Computed values

Crystal & Symmetry & Method & Result \\
\hline
NbNi$_{14}$In & P4/mmm, tetragonal & r²SCAN & convex hull distance ΔE$_{hull}$ 60 meV atom⁻¹; cohesive energy 4.66 eV atom⁻¹; DOS at E$_F$ 0.96 per eV per atom; γ$_{bare}$ 36.2 mJ/(mol K²); density ρ 9.34 g/cm^3 \\
Ti$_4$Co$_2$Ga$_5$ & P2/m, monoclinic & r²SCAN & convex hull distance ΔE$_{hull}$ 63 meV atom⁻¹; cohesive energy 4.30 eV atom⁻¹; DOS at E$_F$ 0.37 per eV per atom; γ$_{bare}$ 9.6 mJ/(mol K²); density ρ 6.69 g/cm^3 \\
Tl2PaNpSe4 & P2/m & r²SCAN+rVV10 & convex hull distance ΔE$_{hull}$ 74 meV atom⁻¹; cohesive energy 4.65 eV atom⁻¹; DOS at E$_F$ 0.36 per eV per atom; γ$_{bare}$ 6.72 mJ/(mol K²); density ρ 8.41 g/cm^3; SOC-corrected formation energy -1.177 eV atom⁻¹ \\
Ti$_2$Mn$_2$RhIrAl$_2$ & P$\bar{4}$m2, tetragonal & r²SCAN & convex hull distance ΔE$_{hull}$ 25 meV atom⁻¹; cohesive energy 5.15 eV atom⁻¹; DOS at E$_F$ 0.26 per eV per atom; γ$_{bare}$ 4.88 mJ/(mol K²); density ρ 8.33 g/cm^3; SOC-corrected formation energy -0.703 eV atom⁻¹ \\
La$_3$YCu$_4$ & P4/mmm, tetragonal & r²SCAN & convex hull distance ΔE$_{hull}$ 49 meV atom⁻¹; cohesive energy 4.07 eV atom⁻¹; DOS at E$_F$ 0.69 per eV per atom; γ$_{bare}$ 13.12 mJ/(mol K²); density ρ 6.77 g/cm^3 \\
Sr$_2$IrCu$_3$Sn$_4$ & P$\bar{4}$m2, tetragonal & r²SCAN & convex hull distance ΔE$_{hull}$ 58 meV atom⁻¹; cohesive energy 3.92 eV atom⁻¹; DOS at E$_F$ 0.46 per eV per atom; γ$_{bare}$ 10.8 mJ/(mol K²); density ρ 7.72 g/cm^3; SOC-corrected formation energy -0.368 eV atom⁻¹ \\
La$_3$Cu$_3$Au$_2$ & Cmcm, orthorhombic & r²SCAN & convex hull distance ΔE$_{hull}$ 48 meV atom⁻¹; cohesive energy 4.28 eV atom⁻¹; DOS at E$_F$ 0.73 per eV per atom; γ$_{bare}$ 13.76 mJ/(mol K²); density ρ 8.90 g/cm^3; SOC-corrected formation energy -0.502 eV atom⁻¹ \\
MnTa$_2$Se$_4$ & C2/m, monoclinic & r²SCAN & convex hull distance ΔE$_{hull}$ 23 meV atom⁻¹; cohesive energy 5.08 eV atom⁻¹; DOS at E$_F$ 0.28 per eV per atom; γ$_{bare}$ 4.62 mJ/(mol K²); density ρ 8.58 g/cm^3; SOC-corrected formation energy -0.898 eV atom⁻¹ \\